First-principles data

## cubic FeTe2 [Pa-3]
r²SCAN results
bulk modulus: 36 GPa

## tetragonal Al7AgBa2 [P-4m2]
r²SCAN results
bulk modulus: 55 GPa

## HfZrRh2 [Cmcm]
r²SCAN results
bulk modulus: 181 GPa

## monoclinic YCa2SrTe4 [P2/m]
MACE-MPA-0 (machine-learned potential) results
bulk modulus: 38 GPa

## orthorhombic ordered Mg0.5Hg0.5Se [Pmn2_1]
r²SCAN+rVV10 results
bulk modulus: 51 GPa

## tetragonal Ga2Co3 [P4/mmm]
MACE-MPA-0 (machine-learned potential) results
bulk modulus: 182 GPa

## BaLa5S8 [I-4]
GGA-PBEsol results
bulk modulus: 77 GPa

## monoclinic CuYTe2 [P2/m]
r²SCAN+rVV10 results
bulk modulus: 50 GPa

## monoclinic Mg4SrBaO6 [C2/m]
PET-OMat-S (machine-learned potential) results
bulk modulus: 109 GPa

## monoclinic Be4Ba3Si4B4O21 [P2_1]
r²SCAN results
bulk modulus: 115 GPa

## rhombohedral ZrNBr [R-3m]
r²SCAN+D3(BJ) results
bulk modulus: 54 GPa

## tetragonal Ga2Ru2SrC [P4/mmm]
r²SCAN results
bulk modulus: 138 GPa

## argyrodite Li6O5PBr
r²SCAN results
bulk modulus: 64 GPa

## SrGaAlTe4 [P4/nbm]
r²SCAN+rVV10 results
bulk modulus: 29 GPa

## tetragonal AgPt2Fe [P4/mmm]
r²SCAN results
bulk modulus: 182 GPa

## rhombohedral ordered Sn0.5Ge0.5N [R-3m]
PET-OMat-S (machine-learned potential) results
bulk modulus: 127 GPa

## monoclinic MnO5Se [C2/c]
r²SCAN+U results
bulk modulus: 83 GPa

## monoclinic PtHfSe2Te2 [Pm]
rVV10 results
bulk modulus: 33 GPa

## triclinic RbPH [P1]
HSE results
bulk modulus: 11 GPa

## Ag2CuSiS4 [I-4]
r²SCAN results
bulk modulus: 71 GPa

## monoclinic Co4Zr5 [C2/m]
r²SCAN results
bulk modulus: 129 GPa

## orthorhombic AlCuMg2 [Amm2]
PET-OMAD-S (machine-learned potential) results
bulk modulus: 57 GPa

## IrAs3 [Im-3]
LAK results
bulk modulus: 127 GPa
experiment: bulk modulus = 150 GPa (skutterudite)

## hexagonal Sm3WO9B [P6_3]
r²SCAN results
bulk modulus: 139 GPa